Computed values

| formula | symmetry | theory | remark | E_form [eV atom⁻¹] |
|---|---|---|---|---|
| NbCoNi₄ | F4̄3m, cubic | DFT-r2SCAN | - | -0.2 |
| Mg₃Pd₄Al₂ | P3̄m1, trigonal | DFT-HSE06 | doubtful: it includes the strain energy of another functional's geometry | -0.9 |